First-principles data

Task: estimate the vdW-DF3-opt2 result for Rb2KCu3As2 [R-3m].
Answer: unit-cell volume (hexagonal axes) 618.8 Å³, number of atoms in the cell 24 and volume per atom 25.78 Å³

Q: What does r2SCAN+rVV10 give for SbF3 [Ama2]?
A: The cell volume is 247.7 Å³ and the number of atoms in the cell is 16.

Task: estimate the PET-OMat-S (machine-learned potential) result for Ba4Rh2AgAuN2 [I4/mmm].
Answer: unit-cell volume 517.8 Å³ and number of atoms in the cell 20

Q: What does HSE06 give for Zr2PdP3 [P-4m2]?
A: The volume of the unit cell (Z = 1) is 102.4 Å³.

Task: estimate the MS-PBEl result for Sr2Au2NiO2Se2 [I4/mmm] (remark: doubtful).
Answer: cell volume V (Z = 2) 324.6 Å³ and volume per atom 18.03 Å³

Task: estimate the rev-vdW-DF2 result for Zn2SeS [P-4m2].
Answer: cell volume V (4 atoms) 86.74 Å³

Task: estimate the r2SCAN+rVV10 result for NiGaSi2 [P3m1].
Answer: unit-cell volume 738.2 Å³ and number of atoms in the cell 48

Task: estimate the PBE result for CaYScO4 [I4mm].
Answer: unit-cell volume 190.8 Å³ and number of atoms in the cell 14